First-principles data

BiGaTeO6 (P312), Ga on Bi's site, in the growth that favours it most by r2SCAN with HSE06 band edges → formation energy with Fermi level at valence band top (charge 0) 2.61 eV, formation energy with Fermi level at valence band top (charge -1) 5.35 eV
orthorhombic As3Ca6Sb (Cmc21) by r2SCAN+rVV10 → energy of formation -1.26 eV/atom
monoclinic CaO7Si2Th (C2) by HSE → computed least direct gap 6.39 eV, computed band gap with spin-orbit coupling 6.35 eV, computed least direct gap with spin-orbit coupling 6.37 eV
hexagonal N3Ta2W (P-62c), lattice parameters set to Ta2NbN3 values by PET-OMat-S (machine-learned potential) → lowest optical phonon at the zone centre (negative if imaginary) 131.3 cm⁻¹
monoclinic H8O8SnSr2 (P21/c) by r²SCAN → distance to the next valence band 0.00 eV
monoclinic Cu4KMgO13V3 (P21/m) by r2SCAN+U → Curie Weiss temperature -37 K
trigonal LaO8P2Y (P-3m1) by r²SCAN → field gradient Vzz (P) -2.03 ×10²¹ V/m², field gradient's asymmetry (P) 0.00
monoclinic AlPS4 (P21/c) by r2SCAN+rVV10 → mean Bader basin volume (Al) 5.3 Å³, mean Bader basin volume (P) 10.4 Å³, mean Bader basin volume (S) 30.8 Å³